Simulation summary

cubic Co$_{2}$CuSn (Fm$\bar{3}$m); DFT-LDA; conventional cell volume: 195.1 Å³; number of formula units Z: 4
monoclinic Na$_{3}$LiV$_{4}$O$_{12}$ (C2); DFT (PBEsol); volume of the conventional unit cell: 533.4 Å³; number of formula units Z: 2
LuMoCS (P63mc); DFT (PBE); unit cell volume (8 atoms): 116.2 Å³
Mg2Zn3S3Se2 (R3m); SevenNet-0 (machine-learned potential); unit cell volume (hexagonal axes): 681.9 Å³; number of formula units Z: 3; volume per atom: 22.73 Å³
Pd4Ag2Au (Immm); DFT (PBEsol); unit cell volume (Z = 2): 216.1 Å³
rhombohedral Y$_{2}$Hf$_{2}$Co$_{3}$ (R$\bar{3}$m); r2SCAN meta-GGA; volume of the conventional unit cell (hexagonal axes, Z = 3): 410.0 Å³
Ir3Te5Se (Cm); DFT (PBE); unit-cell volume (Z = 2): 428.9 Å³
MgSO3·5H2O (P1); r²SCANh; volume of the unit cell: 166.2 Å³; number of atoms in the cell: 20
RuIn3 (P42/mnm); r2SCAN meta-GGA; cell volume: 360.0 Å³; number of formula units Z: 4
cubic V$_{3}$Pd$_{20}$B$_{6}$ (Fm$\bar{3}$m); DFT (PBE); conventional cell volume (116 atoms): 1539 Å³
monoclinic Sn$_{5}$Ge$_{4}$Si$_{7}$ (Pm); DFT (PBEsol); cell volume V: 397.1 Å³; number of formula units Z: 1
HfWO5 (Cc); DFT-LDA; volume of the conventional unit cell (28 atoms): 330.6 Å³
TaVGe2 (C2/m); r2SCAN meta-GGA; unit cell volume: 273.3 Å³; number of atoms in the cell: 16
monoclinic InScO$_{2}$ (C2/m); DFT (PBEsol); conventional cell volume: 121.4 Å³; number of atoms in the cell: 8
rhombohedral Pb$_{2}$SnZnTe$_{4}$ (R$\bar{3}$m); SevenNet-0 (machine-learned potential); volume of the unit cell (hexagonal axes): 758.7 Å³; number of atoms in the cell: 24
tetragonal Fe (iron) (I4/mmm); AM05; conventional cell volume (2 atoms): 20.17 Å³; volume per atom: 10.09 Å³